First-principles data

## hexagonal Ti2Cu3Al (space group P63/mmc)
r2SCAN results
stiffness coefficient c11: 250 GPa
stiffness coefficient c12: 93.8 GPa
stiffness coefficient c13: 82.2 GPa
stiffness coefficient c33: 247 GPa
stiffness coefficient c44: 66.3 GPa

## double perovskite Sr2DyNbO6, nitrogen atom occupying an oxygen lattice site, site 4e at 0.35 0.23 0.05
r²SCAN with HSE06 band edges results
number of unpaired electrons (q = +2): 1
number of unpaired electrons (q = +1): 0.00
number of unpaired electrons (q = 0): 1
number of unpaired electrons (q = -1): 0.00

## C16H18Cl2N4 (space group P-1)
r²SCAN+rVV10 results
avg. Bader vol. (C): 9.0 Å³
avg. Bader vol. (H): 6.6 Å³
avg. Bader vol. (N): 13.5 Å³
avg. Bader vol. (Cl): 28.9 Å³

## dolomite-type MnSn(BO3)2
r²SCAN+U results
antiferromagnetic ordering temperature: 0.93 K
mean-field ordering temperature: 2.1 K
Weiss temperature θW: -6.3 K
width of the magnon spectrum: 0.41 meV
spin-wave velocity vsw (maximum): 0.23 km/s
lowest spin-wave speed c_min: 0.08 km/s

## orthorhombic CaAg2Ga5 (space group Immm)
r2SCAN results
Ca 3d PDOS at EF (states/eV/Ca atom): 0.18
Ag 4d PDOS at EF (states/eV/Ag atom): 0.054
Ga 4s PDOS at EF (states/eV/Ga atom): 0.058
Ga 4p PDOS at EF (states/eV/Ga atom): 0.25

## NbRh3/diamond(100)
r²SCAN with HSE06 band edges results
remark: this method failed its lab check
n-SBH: 4.22 eV
p-SBH: 1.07 eV

## Fd-3m YRh2(110) on F-43m AlP(110)
r²SCAN+rVV10 results
remark: this method failed a lab check: work of separation
interfacial work of separation: 2.81 J/m2

## YNiGa (space group Pnma)
r2SCAN results
bulk resistivity at room temperature: 49.0 μΩ-cm

## SrPdAgSn2 (space group I-4m2)
r2SCAN results
λ at the reflectance dip: 520 nm
reflectance at the local minimum of the reflection spectrum: 38 %

## monoclinic Fe3CrV4O16 (space group C2)
r²SCAN+U results
cell volume per atom: 12.0 Å3/atom

## orthorhombic Mg3SeS2 (space group Immm), magnesium vacancy, site 2a at 0 0 0, in the growth that favours it most
r²SCAN with HSE06 band edges results
remark: further charges may be stable
formation energy (EF = Eg/2): 0.40 eV

## monoclinic Rb2NaPaTe4 (space group P2/m)
r²SCAN+rVV10 results
avg. Bader vol. (Rb): 30.3 Å³
avg. Bader vol. (Na): 10.2 Å³
avg. Bader vol. (Pa): 22.7 Å³
avg. Bader vol. (Te): 52.2 Å³